Q: What does r2SCAN give for NbMnNi14 [P4/mmm]?
A: The Nb-4d N(E_F) per eV per Nb atom is 0.57, the Mn-3d N(E_F) per eV per Mn atom is 0.36 and the Ni-3d N(E_F) per eV per Ni atom is 1.10.

Q: What does r2SCAN give for Au2NiPd [P4/mmm]?
A: The L* value is 83, the colour parameter a* is 1, the color parameter b* is 6 and the chroma C* is 6.

Q: What does r2SCAN+rVV10 give for Cr3MoSe8 [Pm] (at 300 K) (remark: metallic, and in good metals electrons carry most of the heat; the lattice part leaves out scattering by electrons, so may be too high)?
A: The phononic part of the thermal conductivity is 22 W/mK, the isotopically pure lattice thermal conductivity is 23 W/mK, the lattice thermal conductivity at a grain size of 100 nm is 11 W/mK, the thermal diffusivity of the lattice is 12 mm²/s, the isochoric heat capacity Cv is 1.89 MJ/(m³ K) and the specific-heat-weighted anharmonic phonon linewidth in percent of frequency is 0.62.

Q: What does r2SCAN give for BaC2CuO6 [P-1]?
A: The elastic stiffness constant C11 is 184 GPa, the elastic stiffness constant C12 is 52.1 GPa, the elastic stiffness constant C13 is 50.6 GPa, the elastic stiffness constant C22 is 60.3 GPa, the elastic stiffness constant C23 is 31.9 GPa and the elastic stiffness constant C33 is 56.5 GPa.